We ran r2SCAN meta-GGA on Zn4Ag3Cu2 in C2/m, #12 and found that its field gradient Vzz (Cu) is 2.14 ×10²¹ V/m², its field gradient's asymmetry (Cu) is 0.14, its quadrupole coupling size (Cu) is 11.4 MHz and its highest NQR line (Cu) is 5.72 MHz.
When O vacancy in Ag2GaBO4 in I-4 is calculated with r2SCAN with HSE06 band edges (remark: further charges may be stable), the zero phonon line (hole capture at charge 0) is 1.09 eV, the relaxation energy (hole capture at charge 0) is 0.28 eV, the emission peak if radiative (hole capture at charge 0) is 0.81 eV and the emission width at 300 K (hole capture at charge 0) is 0.28 eV.